Simulation summary

| formula | space group | case | theory | total magnetic moment per atom [μB per atom] |
|---|---|---|---|---|
| Ca₂Cl₂MnO₂ | I4/mmm | - | r2SCAN | 0.7 |
| Ga₂Li₂S₆Si | Fdd2 | - | r2SCAN+rVV10 | 0.0 |
| Th2IrAu | R-3m | - | r2SCAN | 0.0 |
| Nb6Mo3Fe | P21/m | - | r2SCAN | 0.0 |
| cesium lithium copper bromide Cs₃LiCu₂Br₈ | C2/m | - | r2SCAN+U+rVV10 | 0.0 |
| BaPo | Fm-3m | - | HSE06+D3 | 0.0 |
| Mn₂O₅P | C2/c | - | r2SCAN+U | 0.0 |
| B₂Mg₃O₂ | R3̄m | - | rev-vdW-DF2 | 0.0 |
| Gd₂H₄Se | R3̄m | - | r2SCAN | 0.0 |
| ClIV | C2/m | - | r2SCAN+U+rVV10 | 0.0 |
| LiNbO3-type O₃TiZn | R3c | - | HSE06 | 0.0 |
| intermetallic URhIn | P6̄2m | +1% biaxial strain parallel to (0001) | PBEsol | 0.6 |
| intermetallic YPdSn₂ | Cmcm | - | r2SCAN | 0.0 |
| fingerite (Cu₁₁O₂₆V₆) | - | - | r2SCAN+U | 0.0 |
| Ca₂CdO₁₂Ti₂ZnZr₂ | P4₂ | - | r2SCAN | 0.0 |
| HgNa₂O₄Si | I4̄ | - | r2SCAN | 0.0 |
| aluminum titanium nitride AlTi₄N₅ | R3̄m | - | r2SCAN | 0.0 |
| FeRuSi2 | P4/mmm | - | r2SCAN | 0.0 |
| lithium gadolinium antimonide Li₃GdSb₂ | P3̄m1 | - | r2SCAN | 0.0 |
| lead bismuth osmium oxide PbBiOsO₆ | P3̄1c | - | r2SCAN | 0.1 |
| Suzuki-type Br₈Li₆Mg | Fm3̄m | - | r2SCAN+rVV10 | 0.0 |
| barium lanthanum plutonium oxide Ba₄LaPu₃O₁₂ | C2/m | - | r2SCAN+U | 0.0 |
| PaNpN2Se | I4mm | - | r2SCAN | 0.8 |
| O | P4₂/mnm | - | SOGGA | 1.0 |